DFT results

Crystal & Space group & System & Method & Remark & Result \\
\hline
rutile tin dioxide & - & Sb_Sn-Nb_Sn complex & HSE & - & net spin moment at charge +2 0 Bohr magnetons; net spin moment at charge +1 1 Bohr magnetons \\
Ca2LaN & P4/nmm & - & r2SCAN+rVV10 & - & R at λ = 450 nm 17 %; R at λ = 550 nm 51 %; R at λ = 633 nm 65 %; R at λ = 650 nm 65 % \\
Ge4Se3S & Pmn21 & holes & HSE06 + SOC & - & absolute Seebeck coefficient S(T = 600 K) at doping level N = 1e+18 cm⁻³ 628 μV K⁻¹; absolute Seebeck coefficient S(T = 600 K) at doping level N = 1e+19 cm⁻³ 431 μV K⁻¹; absolute Seebeck coefficient S(T = 600 K) at doping level N = 1e+20 cm⁻³ 240 μV K⁻¹; absolute Seebeck coefficient S(T = 600 K) at doping level N = 1e+21 cm⁻³ 97 μV K⁻¹ \\
Hf₃Nb₃Sn₂ & R32 & - & r²SCAN & - & G 19.3 GPa; elastic modulus (E) 55.4 GPa; transverse contraction ratio 0.43; crystallographic density D_x 10.9 g/cm^3; hydrostatic bulk modulus 136 GPa; universal anisotropy index A^U 23 \\
NbTe3 & - & Zr substituting for Nb in a sheet, 1 in 8 & MS-B86bl & - & density of states within about 0.4 eV of the Fermi energy 0.435 states/eV per atom \\
Sr3Ag4Si2 & C2/m & - & r²SCAN & - & orbital-resolved DOS at E_F for Sr 4d (eV⁻¹ per Sr atom) 0.34; orbital-resolved DOS at E_F for Ag 4d (eV⁻¹ per Ag atom) 0.066; orbital-resolved DOS at E_F for Si 3p (eV⁻¹ per Si atom) 0.92 \\
Tb₂Ti₂O₅S₂ & I4/mmm & - & r²SCAN & without LO-TO splitting & highest optical phonon frequency at Γ 884 1/cm \\
In₂AsN & P4/mmm & at 4 GPa & GGA-PBEsol & - & min. optical phonon freq. at Γ (imag. as negative) -158.8 1/cm \\
Ta₂NiGe & P2₁/m & (001) slab, d_slab = 13.1 Å & GGA-PBEsol & - & surface energy 2.5 J/m² \\
amorphous Al50B50 oxide & - & - & r2SCAN+rVV10 & a learned potential made the glass & constant-volume specific heat (harmonic approximation, 500 K) 1.11 J g⁻¹ K⁻¹; constant-volume specific heat (harmonic approximation, 600 K) 1.19 J g⁻¹ K⁻¹ \\
SrLaMgTaO₆ & Pc & Li_Sr, in the growth limit that most favours this defect & r2SCAN with HSE06 band edges & - & defect formation energy at the valence band maximum (q = +2) 0.83 eV; defect formation energy at the valence band maximum (q = 0) 2.07 eV; defect formation energy at the valence band maximum (q = -1) 3.18 eV \\
Sr₂CeBiO₆ & P2₁/c & - & r²SCAN & - & T_vis of a 10 nm film 76 %; width of the hyperbolic region 0.00 eV; mean ε2 over 800–2500 nm (interband only, no Drude term) 0.39 \\
VC₁₀O₆N₃H₈ & C2 & - & r2SCAN+rVV10 & - & Bader volume averaged over V sites 7.4 Å^3; Bader volume averaged over C sites 8.5 Å^3; Bader volume averaged over O sites 17.0 Å^3; Bader volume averaged over N sites 12.5 Å^3; Bader volume averaged over H sites 4.7 Å^3 \\
SrThP2S8 & P42/mbc & at 300 K & r2SCAN+rVV10 & - & lattice thermal conductivity (k_L) 1.9 W/(m K); lattice thermal conductivity without isotope scattering 1.9 W/(m K); polycrystalline lattice thermal conductivity (100 nm grain size) 1.0 W/(m K); phononic thermal diffusivity 1.3 mm²/s; volumetric heat capacity at constant volume 1.44 MJ/(m³ K); anharmonic linewidth/frequency (heat-capacity-weighted, %) 2.1 \\
LiCoAlF6 & P42nm & - & r2SCAN+U & - & average net Bader charge per Li atom 0.92 e; average net Bader charge per Co atom 1.57 e; average net Bader charge per Al atom 2.64 e; average net Bader charge per F atom -0.86 e \\
Ag₂HgSnTe₃S & Cm & N_Te, Wyckoff site 4b, x = 0.12, y = 0.24, z = 0.73, growth conditions minimizing the defect formation energy & r2SCAN+rVV10 with HSE06 band edges & - & defect formation energy at the valence band maximum (q = +1) 4.27 eV; defect formation energy at the valence band maximum (q = 0) 3.94 eV; defect formation energy at the valence band maximum (q = -1) 3.97 eV \\